First-principles data

| crystal | symmetry | case | functional | remark | result |
|---|---|---|---|---|---|
| AuLa2 | Pnma | (001) slab | DFT (r2SCAN) | on (001), next to La | r2SCAN E_act for NH3_ads dissociation 0.71 eV; r2SCAN dissociative adsorption energy of NH3 (adjacent fragments) -2.05 eV; ETS(NH3 dissociation, r²SCAN) -0.061 eV |
| C16H20Cl2FeMnN6O2 | P-1 | - | r2SCAN+rVV10 | - | hull distance 219 meV per atom; cohesive energy per atom 4.71 eV atom⁻¹; mass per unit volume 1.83 g/cc |
| SbPSe4 | P-1 | - | r2SCAN+D3(BJ) | - | calculated E_gap 1.14 eV |
| half-Heusler BiNiY | - | - | DFT (r2SCAN) | - | fixed-lattice el-ph contribution to dE_g/dT at 300 K -0.17 meV/K; zero-point vibrational correction to the bandgap without lattice expansion -20 meV; electron-phonon renormalization of the band gap at 300 K (fixed lattice) -56 meV |